NbAuGaAl (Pmmm); DFT (r2SCAN); states at Fermi level with spin-orbit coupling 0.24 per eV per atom
UTe2Br6 (P-1); r2SCAN+rVV10; energy above hull 0.0 meV/atom; cohesive energy 3.22 eV/atom; density 5.15 g/cm³; formation energy with spin-orbit coupling -1.026 eV/atom
Ni2PtGe4 (R-3m); DFT (r2SCAN); interband ε2 (3 eV) 16; interband ε2 (5 eV) 9.9
ZnBeSe2 (I-42d), evaluated at temperature T = 300 K; DFT (r2SCAN); lattice thermal conductivity (a) 18 W/(m K); lattice thermal conductivity (b) 18 W/(m K); lattice thermal conductivity (c) 18 W/(m K)
BiIn2GaS6 (P21/m), tin on the bismuth site; r2SCAN+rVV10 with HSE06 band edges; transition level above valence band (+1/0) 1.03 eV; transition level below conduction band (+1/0) 1.69 eV; transition level above valence band (0/-1) 1.11 eV; transition level below conduction band (0/-1) 1.61 eV
Ti3C2 MXene (P63/mmc); DFT (r2SCAN); density 4.53 g/cm³; energy above competing phases 89 meV/atom; cohesive energy 6.67 eV/atom; states at Fermi level 0.27 per eV per atom
CsK2Si2NH4F20 (P1); DFT (r2SCAN); volume 15.0 Å³ per atom
Mn3O2F4 (C2); r2SCAN+U; volume 11.6 Å³ per atom
MgZn4S5 (I-4); DFT (PBEsol); lowest optical phonon at the zone centre (negative if imaginary) 93.25 cm⁻¹; mean electronic relative permittivity 5.639; long-wavelength refractive index (mean over directions) 2.375; birefringence (extraordinary less ordinary index) -0.002
orthorhombic antiperovskite Sr3SiO, nitrogen on the silicon site, optimal growth conditions for forming the defect; r2SCAN+rVV10 with HSE06 band edges; formation energy with Fermi level at valence band top (charge +1) 1.73 eV; formation energy with Fermi level at valence band top (charge 0) 2.10 eV; formation energy with Fermi level at valence band top (charge -1) 2.87 eV
Rb3Ce3NpS8 (R-3m); r2SCAN+rVV10; formation energy -2.06 eV per atom
NpIBr6 (C2/m); r2SCAN+rVV10 shifted to the HSE06 gap; calculated onset above band gap 0.01 eV; onset of direct absorption at 10 per μm 2.13 eV; direct absorption at 589 nm 8.4 per μm; efficiency of an ideal solar cell 0.5 μm thick by direct absorption 28.2 %